Crystal	Space group	Functional	Result
tetragonal Rb2ZnCl2Br2	I4/mmm, no. 139	r²SCAN+rVV10	unit-cell volume (Z = 2) 410.5 Å³
tetragonal silicon(IV) selenide (SiSe2)	I-42d, no. 122	HSE06+D3	unit-cell volume 290.5 Å³; number of atoms in the cell 12
orthorhombic Cs2MgTe2	Ibam, no. 72	r²SCAN+rVV10	unit-cell volume (20 atoms) 884.2 Å³
hexagonal TiPdNiAl	P-6m2, no. 187	GGA-PBEsol	unit-cell volume (Z = 2) 114.0 Å³; volume per atom 14.25 Å³
InB2AlN4	P-4m2	LDA	unit-cell volume (8 atoms) 70.30 Å³; volume per atom 8.787 Å³
monoclinic IrAg2Cu3	P2/m, no. 10	TM	unit-cell volume (Z = 1) 81.45 Å³; volume per atom 13.58 Å³
hexagonal WMoS4	P-6m2, no. 187	rVV10	unit-cell volume 111.4 Å³; number of formula units Z 1
HfGe	Fm-3m	LDA	unit-cell volume 151.0 Å³; number of atoms in the cell 8
reidite (ZrSiO4)	I41/a	GGA-PBEsol	unit-cell volume 234.6 Å³; number of atoms in the cell 24
tetragonal BaMnSbF	P4/nmm, no. 129	r²SCAN+rVV10	unit-cell volume 193.4 Å³; number of atoms in the cell 8
rock-salt NaBr	Fm-3m	r²SCAN+D4	unit-cell volume 204.5 Å³; number of atoms in the cell 8
orthorhombic V4O9	Pnma, no. 62	r²SCAN+U	unit-cell volume 604.2 Å³; number of formula units Z 4; volume per atom 11.62 Å³
triclinic Ag2AlAsS4	P1, no. 1	HISS	unit-cell volume 177.4 Å³; number of atoms in the cell 8; volume per atom 22.17 Å³
trigonal NbMoSSe3	P3m1, no. 156	LDA	unit-cell volume 115.8 Å³; number of atoms in the cell 6
orthorhombic ZrGe3O8	Pmmm, no. 47	GGA-PBE	unit-cell volume (12 atoms) 128.4 Å³
orthorhombic InGa3P4	Amm2, no. 38	GFN1-xTB (tight binding)	unit-cell volume 370.7 Å³; number of formula units Z 2; volume per atom 23.17 Å³